Computed values

tetragonal HfZr₂NbN (P4/mmm) was studied in r2SCAN, where its field gradient Vzz (Hf) equals -32.2 ×10²¹ V/m², its field gradient's asymmetry (Hf) equals 0.00, its quadrupole coupling size (Hf) equals 2621 MHz, its highest NQR line (Hf) equals 562 MHz, its field gradient Vzz (Zr) equals -11.2 ×10²¹ V/m² and its field gradient's asymmetry (Zr) equals 0.00.